Computed values

Within r2SCAN+rVV10 shifted to the HSE06 gap, LiBaPuSe3 (Cmcm) is found to have a calculated onset above band gap of 0.33 eV, an onset of direct absorption at 10 per μm of 3.71 eV, a direct absorption at 589 nm of 0.00 per μm and an efficiency of an ideal solar cell 0.5 μm thick by direct absorption of 12.0 %.
Ba3UHf2O9 (P-3m1) was studied in r2SCAN+U shifted to the HSE06 gap, where its calculated onset above band gap equals 0.06 eV, its onset of direct absorption at 10 per μm equals 5.88 eV, its direct absorption at 589 nm equals 0.00 per μm and its efficiency of an ideal solar cell 0.5 μm thick by direct absorption equals 15.3 %.
Within r2SCAN shifted to the HSE06 gap, BaCu2S2 (I41/amd) is found to have a calculated onset above band gap of 0.02 eV, an onset of direct absorption at 10 per μm of 3.50 eV, a direct absorption at 589 nm of 0.00 per μm and an efficiency of an ideal solar cell 0.5 μm thick by direct absorption of 8.1 %.
Within r2SCAN+U shifted to the HSE06 gap, ZnNiCrO(PO4)2 (Pnma) is found to have a calculated onset above band gap of 0.29 eV, an onset of direct absorption at 10 per μm of 3.13 eV, a direct absorption at 589 nm of 0.00 per μm and an efficiency of an ideal solar cell 0.5 μm thick by direct absorption of 7.7 %.
Within r2SCAN+rVV10 shifted to the HSE06 gap, C4H8N16O2 (P-1) is found to have a calculated onset above band gap of 0.05 eV, an onset of direct absorption at 10 per μm of 2.57 eV, a direct absorption at 589 nm of 0.00 per μm and an efficiency of an ideal solar cell 0.5 μm thick by direct absorption of 11.9 %.
NaPmTe2 (R-3m) was studied in r2SCAN+rVV10 shifted to the HSE06 gap (remark: 4f levels left out), where its calculated onset above band gap equals 1.06 eV, its onset of direct absorption at 10 per μm equals 2.81 eV, its direct absorption at 589 nm equals 0.00 per μm and its efficiency of an ideal solar cell 0.5 μm thick by direct absorption equals 4.2 %.
Fr4CoO4 (C2/m) was studied in r2SCAN+U+rVV10 shifted to the HSE06 gap, where its calculated onset above band gap equals 0.43 eV, its onset of direct absorption at 10 per μm equals 3.04 eV, its direct absorption at 589 nm equals 0.00 per μm and its efficiency of an ideal solar cell 0.5 μm thick by direct absorption equals 5.9 %.
RbTlCdSe2 (C2/m) was studied in r2SCAN+rVV10 shifted to the HSE06 gap, where its calculated onset above band gap equals 0.50 eV, its onset of direct absorption at 10 per μm equals 2.92 eV, its direct absorption at 589 nm equals 0.00 per μm and its efficiency of an ideal solar cell 0.5 μm thick by direct absorption equals 10.4 %.
Within r2SCAN+rVV10 shifted to the HSE06 gap, CdGaAlSe4 (I-4) is found to have a calculated onset above band gap of 0.04 eV, an onset of direct absorption at 10 per μm of 3.58 eV, a direct absorption at 589 nm of 0.00 per μm and an efficiency of an ideal solar cell 0.5 μm thick by direct absorption of 8.3 %.
Cs4Dy3HoSe8 (R-3m) was studied in r2SCAN+rVV10 shifted to the HSE06 gap (remark: 4f levels left out), where its calculated onset above band gap equals 0.72 eV, its onset of direct absorption at 10 per μm equals 3.37 eV, its direct absorption at 589 nm equals 0.00 per μm and its efficiency of an ideal solar cell 0.5 μm thick by direct absorption equals 1.8 %.
Within r2SCAN shifted to the HSE06 gap, silver(I) chromate (I-42m) is found to have a calculated onset above band gap of 0.01 eV, an onset of direct absorption at 10 per μm of 2.54 eV, a direct absorption at 589 nm of 0.00 per μm and an efficiency of an ideal solar cell 0.5 μm thick by direct absorption of 19.5 %.
Within r2SCAN+rVV10 shifted to the HSE06 gap, Sr3SnS4 (Pmmm) is found to have a calculated onset above band gap of 0.23 eV, an onset of direct absorption at 10 per μm of 2.23 eV, a direct absorption at 589 nm of 0.00 per μm and an efficiency of an ideal solar cell 0.5 μm thick by direct absorption of 16.3 %.
Ag8TiSe6 (Pmn21) was studied in r2SCAN shifted to the HSE06 gap, where its calculated onset above band gap equals 0.15 eV, its onset of direct absorption at 10 per μm equals 1.99 eV, its direct absorption at 589 nm equals 20 per μm and its efficiency of an ideal solar cell 0.5 μm thick by direct absorption equals 28.0 %.
ScPaS3 (Cmcm) was studied in r2SCAN shifted to the HSE06 gap, where its calculated onset above band gap equals 0.64 eV, its onset of direct absorption at 10 per μm equals 0.87 eV, its direct absorption at 589 nm equals 37 per μm and its efficiency of an ideal solar cell 0.5 μm thick by direct absorption equals 1.0 %.
CmZnSbO (P4/nmm) was studied in r2SCAN shifted to the HSE06 gap, where its calculated onset above band gap equals 0.98 eV, its onset of direct absorption at 10 per μm equals 2.27 eV, its direct absorption at 589 nm equals 8.5 per μm and its efficiency of an ideal solar cell 0.5 μm thick by direct absorption equals 12.6 %.
KFe2Se3 (Cmcm) was studied in r2SCAN shifted to the HSE06 gap, where its calculated onset above band gap equals 0.23 eV, its onset of direct absorption at 10 per μm equals 2.34 eV, its direct absorption at 589 nm equals 0.00 per μm and its efficiency of an ideal solar cell 0.5 μm thick by direct absorption equals 16.3 %.